| compound | space group | method | result |
|---|---|---|---|
| C18H19NO | P-1 | r2SCAN+rVV10 | mean net atomic charge of C from Bader analysis 0.02 e; mean net atomic charge of H from Bader analysis 0.06 e; mean net atomic charge of O from Bader analysis -0.78 e; mean net atomic charge of N from Bader analysis -0.71 e |
| Cs2GdYTe4 | P-3m1 | r2SCAN+rVV10 | mean net atomic charge of Cs from Bader analysis 0.75 e; mean net atomic charge of Gd from Bader analysis 1.78 e; mean net atomic charge of Y from Bader analysis 1.89 e; mean net atomic charge of Te from Bader analysis -1.29 e |
| AlCu11Y | C2/m | r2SCAN | mean net atomic charge of Y from Bader analysis 1.77 e; mean net atomic charge of Cu from Bader analysis -0.31 e; mean net atomic charge of Al from Bader analysis 1.66 e |
| fluorite-type PtGa2 | Fm-3m | r2SCAN | mean net atomic charge of Pt from Bader analysis -1.40 e; mean net atomic charge of Ga from Bader analysis 0.70 e |
| Mg3PtO2(BO3)2 | C2/m | r2SCAN | mean net atomic charge of Mg from Bader analysis 1.77 e; mean net atomic charge of Pt from Bader analysis 1.58 e; mean net atomic charge of B from Bader analysis 2.41 e; mean net atomic charge of O from Bader analysis -1.46 e |
| CrCa3N4 | Pnma | r2SCAN | mean net atomic charge of Ca from Bader analysis 1.48 e; mean net atomic charge of Cr from Bader analysis 1.72 e; mean net atomic charge of N from Bader analysis -1.54 e |
| C5H8BrCuF2NO2 | P21/m | r2SCAN+rVV10 | mean net atomic charge of F from Bader analysis -0.76 e |
| InNb4C2As | P-6m2 | r2SCAN | mean net atomic charge of Nb from Bader analysis 1.36 e; mean net atomic charge of In from Bader analysis -0.55 e; mean net atomic charge of C from Bader analysis -1.89 e; mean net atomic charge of As from Bader analysis -1.11 e |
| Ag2SiTeS4 | P1 | r2SCAN+rVV10 | mean net atomic charge of Ag from Bader analysis 0.44 e; mean net atomic charge of Si from Bader analysis 2.64 e; mean net atomic charge of Te from Bader analysis 0.66 e; mean net atomic charge of S from Bader analysis -1.04 e |
| InBa5Ge2 | I4/mcm | r2SCAN | mean net atomic charge of Ba from Bader analysis 1.05 e; mean net atomic charge of In from Bader analysis -1.98 e; mean net atomic charge of Ge from Bader analysis -1.64 e |
| Ni6Co3S8 | Imm2 | r2SCAN | mean net atomic charge of Ni from Bader analysis 0.48 e; mean net atomic charge of Co from Bader analysis 0.67 e; mean net atomic charge of S from Bader analysis -0.62 e |
| Ca3LaSn2 | Pmc21 | r2SCAN | mean net atomic charge of Ca from Bader analysis 1.29 e; mean net atomic charge of La from Bader analysis 1.19 e; mean net atomic charge of Sn from Bader analysis -2.53 e |